{"compound": "Ce2ReC2", "space_group": "Pnma", "method": "r2SCAN meta-GGA", "DOS at EF [per eV per atom]": 0.93}
{"compound": "K3MnPu2Se6", "space_group": "C2/m", "method": "r2SCAN+rVV10", "DOS at EF [per eV per atom]": 0.29}
{"compound": "Ag4TeS4", "space_group": "I4/m", "method": "r2SCAN meta-GGA", "DOS at EF [per eV per atom]": 0.55}
{"compound": "Y3VB7", "space_group": "Cmcm", "method": "r2SCAN meta-GGA", "DOS at EF [per eV per atom]": 0.27}
{"compound": "Ti3Pd3GeSi2", "space_group": "P-62m", "method": "r2SCAN meta-GGA", "DOS at EF [per eV per atom]": 0.53}
{"compound": "MgTiIrPt", "space_group": "I-4m2", "method": "r2SCAN meta-GGA", "DOS at EF [per eV per atom]": 0.27}
{"compound": "VNiRhZn", "space_group": "P4mm", "method": "r2SCAN meta-GGA", "DOS at EF [per eV per atom]": 0.70}
{"compound": "Yb3Ga8", "space_group": "Immm", "method": "r2SCAN meta-GGA", "DOS at EF [per eV per atom]": 0.58}
{"compound": "Ho2Re3Si5", "space_group": "P4/mnc", "method": "r2SCAN meta-GGA", "DOS at EF [per eV per atom]": 0.36}
{"compound": "Mg2FeO4", "space_group": "Fd-3m", "method": "r2SCAN+U", "DOS at EF [per eV per atom]": 0.57}
{"compound": "Zr2TiNi4As4", "space_group": "Pm", "method": "r2SCAN meta-GGA", "DOS at EF [per eV per atom]": 0.22}
{"compound": "Ni5Pt2Si3", "space_group": "Cmc21", "method": "r2SCAN meta-GGA", "DOS at EF [per eV per atom]": 0.51}